Computed values

Formula  Space group  Case  Functional  Result
tetragonal V<sub>2</sub>Se (vanadium selenide)  #129  -  PBEsol+DMFT at 600 K with a fixed double counting  spectral weight on magnetic ions normalised to the total at the poorer edge of the DMFT energy gap, assigned 0 if there is no gap or a broad band sets it 0.00 %
tetragonal Zr<sub>2</sub>Ni<sub>2</sub>Pd<sub>2</sub>InAl  #115  -  r²SCAN  shortest Ni–Al distance 2.69 Å; shortest Zr–Ni distance 2.69 Å; shortest Zr–Pd distance 2.69 Å; shortest Pd–In distance 2.82 Å
YAg2  I4/mmm  (001) surface, ending in Ag over Y  r²SCAN  outward shift δz of outer Ag atoms with respect to mid-slab 0.03 Å
orthorhombic intermetallic Sr<sub>4</sub>Zn<sub>3</sub>Ga  #25  -  r²SCAN  formation energy from the elements -0.3 eV/atom
monoclinic intermetallic Sr<sub>2</sub>CuAu<sub>2</sub>  #12  -  r²SCAN  reflectance (λ = 450 nm) 43 %; reflectance (λ = 550 nm) 51 %; reflectance (λ = 633 nm) 56 %; reflectance (λ = 650 nm) 57 %
monoclinic TlPuO(AsO<sub>4</sub>)  #15  -  r²SCAN  shortest As–O distance 1.69 Å; shortest Pu–O distance 2.09 Å; shortest Tl–O distance 2.65 Å
triclinic Na<sub>2</sub>Cu(SeO<sub>4</sub>)<sub>2</sub>  #2  -  r²SCAN  effective mass of holes in a direction inclined at 7° to [110] 6.9 m0; effective mass of holes in a direction inclined at 6° to [1−10] 12 m0
hexagonal intermetallic NiCu<sub>2</sub>  #189  -  HSE06  formation energy from the elements 0.1 eV/atom
monoclinic CdMg<sub>5</sub>Te<sub>6</sub> (cadmium magnesium telluride)  #8  -  r²SCAN  mass density 4.070 g/cm^3; avg. NN distance r<sub>NN</sub> 2.799 Å; a 23.79 Å; unit-cell parameter b 4.585 Å; c lattice constant 7.478 Å; conventional unit cell angle β 90.01 deg
cubic Sr<sub>6</sub>HfO<sub>8</sub> (strontium hafnium oxide)  #225  absolute temperature 300 K  r²SCAN  median mean free path (MFP) of heat-conducting phonons 44 nm; median velocity of the phonons responsible for heat conduction 3.1 km s⁻¹; median phonon lifetime (heat-carrying modes) 11 ps
ZrTi3Ru4  Pmmm  -  r²SCAN  modulus of rigidity 107 GPa; Young's modulus of elasticity 276 GPa; Poisson's ratio ν 0.29; mass density 8.75 g/cm^3; modulus of hydrostatic compression 216 GPa; elastic anisotropy (universal index) 0.39
monoclinic Cd<sub>2</sub>Si<sub>2</sub>AsP<sub>3</sub>  #5  -  HSE06  computed band gap 1.9 eV